Computed values

Task: estimate the r2SCAN meta-GGA result for Ag alloyed with C (T = 550 K).
Answer: Gibbs free energy of grain boundary segregation -0.224 eV, most negative segregation energy -0.491 eV and solute misfit volume 10.6 Å^3